Calculated properties

crystal	symmetry	case	theory	remark	result
tetragonal ZrSiO4	I41/amd, tetragonal	defect pair of hydrogen at an interstitial site and substitutional aluminum on the silicon site (H_{i}–Al_{Si})	r²SCAN	-	binding energy (positive if they attract) (Al_Si(-1) + H_i(+1) → Al_Si–H_i(0)) 0.76 eV; binding energy (positive if they attract) (Al_Si(-1) + H_i(-1) → Al_Si–H_i(-2)) -0.18 eV
h-BN	P63/mmc	Be on B's site next to N on B's site	r²SCAN	-	binding energy (positive if they attract) (Be_B(0) + N_B(+1) → Be_B–N_B(+1)) 2.18 eV; binding energy (positive if they attract) (Be_B(-1) + N_B(+1) → Be_B–N_B(0)) 1.50 eV; binding energy (positive if they attract) (Be_B(-1) + N_B(0) → Be_B–N_B(-1)) 0.24 eV
4H-SiC	P63mc, hexagonal	defect pair of the silicon vacancy and substitutional boron on the carbon site (VSi–BC)	HSE06	B_C–v_Si(-1) can rearrange into a lower defect; B_C–v_Si can rearrange into a lower defect; v_Si can rearrange into a lower defect	binding energy (positive if they attract) (Fermi level at mid-gap) 1.16 eV
zinc-blende ZnSe	F-43m	Cl on Se's site next to In on Zn's site	HSE06	-	binding energy (positive if they attract) (Cl_Se(+1) + In_Zn(+1) → Cl_Se–In_Zn(+2)) -0.58 eV; binding energy (positive if they attract) (Cl_Se(+1) + In_Zn(+1) + 2 e⁻ → Cl_Se–In_Zn(0)) 1.01 eV
theta-Al2O3	-	defect pair of substitutional nitrogen on the oxygen site and substitutional fluorine on the oxygen site (NO–FO)	HSE06	-	binding energy (positive if they attract) (F_O(+1) + N_O(+1) → F_O–N_O(+2)) -0.48 eV; binding energy (positive if they attract) (F_O(+1) + N_O(0) → F_O–N_O(+1)) 0.06 eV; binding energy (positive if they attract) (F_O(+1) + N_O(-1) → F_O–N_O(0)) 0.88 eV; binding energy (positive if they attract) (F_O(-1) + N_O(-1) → F_O–N_O(-2)) 0.11 eV
monoclinic ZrO2	P21/c, monoclinic	defect pair of substitutional strontium on the zirconium site and substitutional calcium on the zirconium site (SrZr–CaZr)	r²SCAN	the host may rearrange around Ca_Zr–Sr_Zr(-2); the host may rearrange around Sr_Zr(0)	binding energy (positive if they attract) (Ca_Zr(-2) + Sr_Zr(0) → Ca_Zr–Sr_Zr(-2)) 0.99 eV
beta-Ga2O3	C2/m	In on Ga's site next to Si on Ga's site	HSE06	-	binding energy (positive if they attract) (In_Ga(0) + Si_Ga(+1) → In_Ga–Si_Ga(+1)) 0.08 eV
monoclinic HfO2	P21/c, monoclinic	defect pair of fluorine at an interstitial site and substitutional zirconium on the hafnium site (F_{i}–Zr_{Hf})	HSE06	Zr_Hf–F_i(+1) can rearrange into a lower defect; Zr_Hf–F_i can rearrange into a lower defect; F_i(+1) can rearrange into a lower defect; F_i can rearrange into a lower defect	binding energy (positive if they attract) (Zr_Hf(0) + F_i(+1) → Zr_Hf–F_i(+1)) 0.03 eV
wurtzite AlN	P63mc	Ga on Al's site next to Zr on Al's site	HSE06	-	binding energy (positive if they attract) (Ga_Al(0) + Zr_Al(+1) → Ga_Al–Zr_Al(+1)) 0.02 eV; binding energy (positive if they attract) (Ga_Al(0) + Zr_Al(0) → Ga_Al–Zr_Al(0)) -0.01 eV; binding energy (positive if they attract) (Ga_Al(0) + Zr_Al(-1) → Ga_Al–Zr_Al(-1)) -0.04 eV
bixbyite In2O3	Ia-3	Zn on In's site next to interstitial H	HSE06	the host may rearrange around Zn_In(+1)	binding energy (positive if they attract) (Fermi level at the host's own trapped hole's level) -0.02 eV
zinc-blende GaP	F-43m	S on P's site next to a vacancy of P	HSE06	the host may rearrange around S_P–v_P(0); S_P–v_P can rearrange into a lower defect; v_P can rearrange into a lower defect	binding energy (positive if they attract) (Fermi level at mid-gap) 0.53 eV; binding energy (positive if they attract) (between neutral defects) 1.84 eV
alpha-quartz SiO2	P3221, trigonal	defect pair of the silicon vacancy and substitutional arsenic on the silicon site (VSi–AsSi)	PBE0	As_Si–v_Si(-3) may not be converged; the host may rearrange around v_Si(-2)	binding energy (positive if they attract) (As_Si(-1) + v_Si(-2) → As_Si–v_Si(-3)) 2.08 eV